As2 Mg2 Sr1 (P-3m1, No. 164) was studied in the Wannier-Mott model (on r²SCAN's masses and permittivity) (remark: by the Wannier-Mott model), where its computed excitonic binding energy entering the optical bandgap equals 0.02 eV. IrAl2 (Fm-3m) was studied in r2SCAN, where its bulk elastic modulus equals 153 GPa. Within r2SCAN, C2 Sc1 Zr2 (Immm, No. 71) is found to have a bulk elastic modulus of 142 GPa. Within HSE06, a Zn-on-Ti antisite defect in cubic Zn<sub>2</sub>Ti<sub>3</sub>O<sub>8</sub> (remark: further charges may be stable) is found to have an ε(0/−1) − E<sub>v</sub> of 0.71 eV, an E<sub>c</sub> − ε(0/−1) of 3.71 eV, an ε(−1/−2) − E<sub>v</sub> of 1.18 eV and an E<sub>c</sub> − ε(−1/−2) of 3.23 eV. Cr1 Li3 S8 U3 (R-3m, No. 166) was studied in r2SCAN, where its N(E<sub>F</sub>) with SOC equals 0.22 per eV per atom. Within HSE06, ordered Mg<sub>0.5</sub>Hg<sub>0.5</sub>S (P-4m2, No. 115) (-1% axial strain in the [100] direction) is found to have a computed min. direct gap of 1.956 eV. Within PBEsol, Pd5Sn7 (I4mm) (-3% uniaxial strain along [100]) is found to have a lowest zone-center optical phonon frequency (negative if imaginary) of 54.98 cm⁻¹. A Si vacancy in Cu2 S2 Si1 Te2 Zn1 (C2, No. 5) was studied in HSE06, where its ε(−3/−4) − E<sub>v</sub> equals 1.78 eV and its E<sub>c</sub> − ε(−3/−4) equals 0.00 eV. Within PET-MAD-S 1.6 (machine-learned potential), the Ca1 P1 Rh1(100) surface (I4<sub>1</sub>md, No. 109) (8.2 Å slab) is found to have a γ<sub>surf</sub> of 1.19 J m⁻². Within r2SCAN, Ac1 N1 P1 Rh1 (P4/nmm, No. 129) is found to have a nearest-neighbour bond length d(P–N) of 1.70 angstrom, a nearest-neighbour bond length d(Rh–P) of 2.38 angstrom and a nearest-neighbour bond length d(Ac–N) of 2.60 angstrom. Within r2SCAN, Cu1 Mn1 S3 Sr1 (P2<sub>1</sub>/m, No. 11) is found to have a volume of 19.8 Å³ per atom. K3ScS3 (C2/m) was studied in r²SCAN+rVV10, where its Bader volume averaged over K sites equals 22.8 Å3, its Bader volume averaged over Sc sites equals 11.6 Å3 and its Bader volume averaged over S sites equals 42.8 Å3. melt-quenched amorphous YHfO<sub>x</sub> (Y:Hf = 90:10) was studied in r²SCAN+rVV10 (remark: a learned potential made the glass), where its specific heat capacity in the harmonic approximation at 100 K equals 0.179 J/(g K), its specific heat capacity in the harmonic approximation at 150 K equals 0.272 J/(g K), its specific heat capacity in the harmonic approximation at 200 K equals 0.339 J/(g K), its specific heat capacity in the harmonic approximation at 250 K equals 0.386 J/(g K), its specific heat capacity in the harmonic approximation at 300 K equals 0.418 J/(g K) and its specific heat capacity in the harmonic approximation at 400 K equals 0.456 J/(g K). La1 P1 Y2 (R-3m, No. 166) was studied in r²SCAN+rVV10, where its reflectivity for light of wavelength 450 nm equals 41 %, its reflectivity for light of wavelength 550 nm equals 41 %, its reflectivity for light of wavelength 633 nm equals 47 % and its reflectivity for light of wavelength 650 nm equals 50 %. Within HSE06, Y replacing Al neighboring Zn replacing Al in α-Al<sub>2</sub>O<sub>3</sub> (R-3c, No. 167) is found to have a total magnetisation (charge state +1) of 2 Bohr magnetons, a total magnetisation (charge state 0) of 1 Bohr magnetons and a total magnetisation (charge state -1) of 0 Bohr magnetons. Within PBE0-1/3, K2FeGeTe4 (I-42m) is found to have a magnetization M of 0.50 μB per atom.